Within DFT (r2SCAN), ReIr (P-6m2) is found to have a ρ_calc of 21.92 g/cm3, an E_hull (compound itself excluded from the hull) of 107 meV per atom, a cohesive energy per atom of 7.54 eV/atom and an electronic density of states at the Fermi level N(E_F) of 0.64 per eV per atom. The N_O–H_i complex in zincite (ZnO) was studied in hybrid DFT (HSE06), where its pairing energy (N_O^0 + H_i^+1 -> (N_O–H_i)^+1, positive if bound) equals 0.39 eV and its pairing energy (N_O^-1 + H_i^+1 -> (N_O–H_i)^0, positive if bound) equals 1.50 eV. LaGe3N5 (P212121) was studied in r²SCAN shifted to the HSE06 gap, where its refractive index at 589 nm for light polarized along a equals 2.34, its RI at 589 nm (along b) equals 2.32 and its refractive index n_c at 589 nm equals 2.33. The (1 0 0) face of Pd2Al (Pnma) (top layer Pd, then Pd and Al) was studied in DFT (r2SCAN), where its isotropic part of the surface stress tensor (positive for tension) equals 0.9 N/m. Within r²SCAN+rVV10, Hf2CBi2 (R-3m) is found to have a per-atom electron population of the occupied Hf(5d) states of 2.9, a per-atom electron population of the occupied C(2p) states of 3.3, a centroid of the occupied C 2p PDOS (E_F = 0) of -4.00 eV, a per-atom electron population of the occupied Bi(6s) states of 1.8, a centroid of the occupied Bi 6s PDOS (E_F = 0) of -10.97 eV and a per-atom electron population of the occupied Bi(6p) states of 3.2. Ba4MgSb3O12 (Im-3m) was studied in DFT (r2SCAN), where its bulk modulus K equals 136 GPa. Within r²SCAN+rVV10 with HSE06 band edges, F on O's site in C10H12CdN4O4 (P-1) (site 2i at 0.13 0.29 0.89) is found to have a ZPL (h⁺ capture at q = 0) of 3.08 eV and a structural relaxation energy after a defect of charge 0 captures a hole of 2.39 eV. TiCoPt (Cmcm) was studied in DFT (r2SCAN), where its relative change in magnetic moment per unit volumetric strain, (dM/M)/(dV/V) equals 3.62 and its incompressibility K equals 189 GPa.